Simulation summary

orthorhombic Rb$_{3}$CuI$_{2}$ in Immm, no. 71 / r2SCAN meta-GGA / volume: 48.8 Å³ per atom
Ni4ZnO5 in Immm, (001) surface, 21.9 Å film / rigid-ion Morse (force field) (remark: not the ground state) / surface energy: 2.07 J/m²
HfZr in P-6m2, (11-20) surface / r2SCAN meta-GGA / work function: 3.08 eV
B20 CoSi in P213 / LAK / lattice constant a: 4.431 Å; vs measured: a = 4.443 Å (FeSi type (B20))
tetragonal BaPt$_{3}$Si in P4mm, no. 99 / r2SCAN meta-GGA / interband ε2 (3 eV): 13 / interband ε2 (5 eV): 5.1
Cu2O3 in Fdd2, (011) surface / r2SCAN+U / surface energy: 0.87 J/m²
amorphous 91.3SiO$_{2}$-8.7B$_{2}$O$_{3}$ (mol%) / r2SCAN with HSE06's shift (remark: a learned potential made the glass) / calculated Tauc gap: 8.497 eV / refractive index at 633 nm: 1.454
trigonal AgSnGaF$_{6}$ in P3, no. 143, under biaxial strain of -3% in the (0001) plane / r2SCAN meta-GGA (remark: without LO-TO splitting) / highest zone-center phonon: 544 cm⁻¹
hexagonal CrRu$_{3}$(0001) slab in P6$_{3}$/mmc, no. 194, 8.4 Å thick film / LDA+SOC / density of states within about 0.2 eV of the Fermi level: 1.109 states/eV per atom
monoclinic Sr$_{2}$GaSiP in P2$_{1}$/m, no. 11 / r2SCAN+rVV10 / distance to the next valence band: 0.47 eV
tetragonal Ag$_{2}$AlBO$_{4}$ in I$\bar{4}$, no. 82 / r2SCAN meta-GGA / shear modulus: 46 GPa / Young's modulus: 127 GPa
pyrite-type FeTe$_{2}$(001) slab, 6.2 Å thick film / DFT (PBEsol) / surface ionization energy: 4.63 eV
monoclinic Sr$_{2}$GeO$_{4}$ in P2$_{1}$/c, no. 14 / r2SCAN with independent particles and HSE06's gap, at 589 nm / birefringence at 589 nm, if that lies below the direct gap: 0.025 / refractive index at 589 nm, if that lies below the direct gap: 1.78
CuAgZn6 in Pmm2 / r2SCAN meta-GGA / shear modulus: 49.4 GPa / Young's modulus: 129 GPa / Poisson ratio: 0.30 / density: 8.37 g/cm³ / hydrostatic bulk modulus: 108 GPa / universal anisotropy index: 0.21
tetragonal SrLa$_{2}$S$_{2}$F$_{4}$ in I4/mmm, no. 139 / r2SCAN meta-GGA / electron effective mass: 0.58 electron masses
monoclinic LaInGeS$_{4}$ in P2$_{1}$, no. 4, substitutional zirconium on the lanthanum site, Δμ at the growth limit of lowest defect ΔH$_{f}$ / r2SCAN+rVV10 with HSE06 band edges / formation energy with Fermi level in mid gap: 0.96 eV
cubic Sr$_{2}$NF in Fd$\bar{3}$m, no. 227 / r2SCAN meta-GGA / highest mode slope: 6.5 cm-1/GPa / highest mode Gruneisen parameter: 0.87 / least Gruneisen parameter of modes from 50 cm-1: 0.16 / bulk modulus: 62 GPa
Y3Au3Bi4 in I-43d / r2SCAN+rVV10 / rms displacement along one axis at 0 K (Y): 0.043 Å / rms displacement along one axis at 0 K (Au): 0.036 Å / rms displacement along one axis at 0 K (Bi): 0.033 Å
monoclinic Ni$_{4}$CoO$_{8}$ in C2/m, no. 12 / r2SCAN+U / bulk over shear modulus: 1.83 / longitudinal sound speed: 6.52 km/s / transverse sound speed: 3.66 km/s / mean sound speed: 4.07 km/s / Debye temperature: 564 K / minimum lattice thermal conductivity: 1.7 W/(m K)
monoclinic BaMg$_{2}$Al$_{2}$N$_{4}$ in Cm, no. 8 / r2SCAN meta-GGA / refractive indices for light polarised (along b): 2.235 / refractive indices for light polarised (at θ = 10° from z and φ = 0° from x): 2.287 / refractive indices for light polarised (at θ = 80° from z and φ = 180° from x): 2.303
RaHg4F12 in Im-3m / r2SCAN meta-GGA / field gradient Vzz (Ra): 0.00 ×10²¹ V/m² / field gradient Vzz (F): 18.7 ×10²¹ V/m² / field gradient's asymmetry (F): 0.13
monoclinic Ca$_{2}$Au$_{2}$In$_{3}$ in C2/m, no. 12 / r2SCAN meta-GGA / field gradient Vzz (Ca): -1.06 ×10²¹ V/m² / field gradient's asymmetry (Ca): 0.97 / quadrupole coupling size (Ca): 1.05 MHz / highest NQR line (Ca): 0.202 MHz
monoclinic Sr$_{2}$Mn(CO$_{3}$)F$_{5}$ in P2$_{1}$/c, no. 14 / r2SCAN+U / formation energy: -3.08 eV per atom
monoclinic CsMn(SeO$_{4}$)$_{2}$ in C2/m, no. 12 / r2SCAN meta-GGA / electrons per atom (filled shells, Cs 5p): 6.0 / band centre from the valence band top (filled shells, Cs 5p): -6.45 eV / electrons per atom (filled shells, Mn 3d): 4.9 / band centre from the valence band top (filled shells, Mn 3d): -3.02 eV / electrons per atom (filled shells, Se 4p): 1.4 / band centre from the valence band top (filled shells, Se 4p): -6.54 eV